Calculated properties

## trigonal HgAlSeBr (P3m1)
r²SCAN+rVV10 results
occupied Br 4p band center relative to the valence band maximum: -2.68 eV

## HZO (HfZrO₄) (P2₁), temp. 300 K
r²SCAN results
median MFP of heat-carrying phonons: 47 nm
median group speed of heat-conducting phonon modes: 3.2 km s⁻¹
median phonon scattering time for heat-carrying modes: 12 ps

## TiAuZn2 (P4/mmm)
HSE results
computed bandgap: 0.00 eV

## CsK2Au3P2 (R-3m)
r²SCAN+rVV10 results
electron occupation of the 3p subshell per phosphorus atom: 4.3
occupied P 3p band center relative to the valence band maximum: -2.12 eV

## InAlO3, (100) film, about 10 Å thick (on the ordered crystal's own axes)
HISS results
E_vac − E_VBM: 8.42 eV

## monoclinic SnMo₂O₈ (P2₁/c)
vdW-DF3-opt2 results
density ρ: 5.41 g/cm^3
ΔE vs. competing phases: 48 meV/atom

## Cd2Si2PSbAs2 (C2), +2% uniaxial strain along [010]
GGA-PBEsol results
volume per atom: 24.4 A^3/atom

## rhombohedral LaScAu₄Zn₂ (R-3m)
r²SCAN results
imaginary part of the dielectric constant due to interband transitions at 0.5 eV: 108
imaginary part of the dielectric constant due to interband transitions at 0.75 eV: 52
imaginary part of the dielectric constant due to interband transitions at 1 eV: 31
imaginary part of the dielectric constant due to interband transitions at 1.25 eV: 28
imaginary part of the dielectric constant due to interband transitions at 1.5 eV: 19
imaginary part of the dielectric constant due to interband transitions at 2 eV: 11

## Np3O8F2 (P-1)
r²SCAN+rVV10 results
magnetic moment per atom: 0.08 μ_B/atom

## monoclinic MnV₂Se₄ (C2/m), temp. 600 K
r²SCAN results
a-axis lattice thermal conductivity: 1.6 W m-1 K-1
κ_L,b: 2.7 W m-1 K-1
κ_L along c: 2.2 W m-1 K-1

## triclinic C₂₆H₂₂N₂O₁₀S₂ (P-1)
r²SCAN+rVV10 results
volume per atom: 9.5 A^3/atom

## rucklidgeite (PbBi₂Te₄)
r²SCAN and r²SCAN+rVV10 results
max. polar LO freq.: 141 cm⁻¹